First-principles data

compound & space group & system & method & remark & result \\
\hline
non-crystalline Si54C11N21H14 (density 2.229 g/cm³) & - & - & r²SCAN with HSE06's shift & a learned potential made the glass; this method failed a lab check: refractive index & optical constant n at 633 nm 3.007 \\
TiRh5In4 & P4/mmm & - & DFT-r2SCAN & - & mean imaginary part of the interband dielectric function from 800 to 2500 nm 33 \\
ceria (CeO2) & Fm-3m & conduction electrons & r²SCAN + spin-orbit coupling & The electrons are so heavy that they may hop rather than move in bands, which the calculation assumes & thermopower S with 1e+18 carriers/cm³ at 600 K -940 μV K⁻¹; thermopower S with 1e+19 carriers/cm³ at 600 K -742 μV K⁻¹; thermopower S with 1e+20 carriers/cm³ at 600 K -544 μV K⁻¹; thermopower S with 1e+21 carriers/cm³ at 600 K -345 μV K⁻¹ \\
Hg3BeTe4 & P-43m & - & r²SCAN+rVV10 & - & ΔEf -0.21 eV per atom \\
InSnCrCl6 & P3 & - & rVV10 & - & C44 3.53 GPa; Poisson's ratio from the Hill-averaged bulk and shear moduli 0.339 \\
InSe3 & P1 & - & r²SCAN + spin-orbit coupling & The undoped crystal's own electrons and holes change the coefficient by 10 μV/K or more up to 10¹⁹ per cm³ at 900 K, and the second set's often at heavier doping and lower temperature too. Those values, of which some even have their sign reversed, hang on the gap, and on giving electrons and holes the same relaxation time. r2SCAN usually makes a gap too narrow. HSE06 gives these bands a gap of 1.40 eV & intrinsic conductivity normalised by the scattering time τ along the axis of highest σ at 600 K 0.0031 ×10¹⁸ per Ω m s; intrinsic conductivity normalised by the scattering time τ along the axis of highest σ at 900 K 0.093 ×10¹⁸ per Ω m s; undoped electrical conductivity over relaxation time along the second principal axis at 600 K 0.00071 ×10¹⁸ per Ω m s; undoped electrical conductivity over relaxation time along the second principal axis at 900 K 0.023 ×10¹⁸ per Ω m s; smallest eigenvalue of the σ/τ tensor at zero doping and 600 K 0.00045 ×10¹⁸ per Ω m s; smallest eigenvalue of the σ/τ tensor at zero doping and 900 K 0.017 ×10¹⁸ per Ω m s \\
magnesium silicide & Fm-3m & +2% biaxial strain in the (001) plane, other dimensions held & DFT (LDA) & - & energy relative to the unstrained structure 7.232 meV/atom; direction-averaged in-plane stress σip (positive for tension) 2.757 GPa \\
La2Sc4Ge3O2 & I4/mmm & - & DFT-r2SCAN & - & real part ε1 of the complex permittivity for 633 nm light 8.1; imaginary permittivity ε″ at 633 nm 12 \\
M′-type neodymium tantalate & - & - & DFT-r2SCAN & - & shear modulus G 71.7 GPa; elastic modulus (E) 187 GPa; Poisson's ratio ν 0.30; density 8.13 g/cm^3; inverse volume compressibility 156 GPa; universal elastic anisotropy (AU) 0.25 \\
CsBaCrH6 & P3m1 & - & DFT-HSE06 & - & calculated band gap 4.21 eV \\
MgZr2Au2 & P4/mbm & - & DFT-r2SCAN & - & ⟨q_Bader⟩(Mg) 1.39 e; ⟨q_Bader⟩(Zr) 1.58 e; ⟨q_Bader⟩(Au) -2.28 e \\
Cu2ZnSiTe3S & Cm & - & DFT-r2SCAN & signs depend on the cell's orientation & 42 component of the linear electro-optic tensor r -5.77 pm/V; 23 component of the linear electro-optic tensor r -5.29 pm/V; 13 component of the linear electro-optic tensor r 2.86 pm/V; 51 component of the linear electro-optic tensor r 1.95 pm/V; 33 component of the linear electro-optic tensor r -1.86 pm/V; 53 component of the linear electro-optic tensor r 1.60 pm/V \\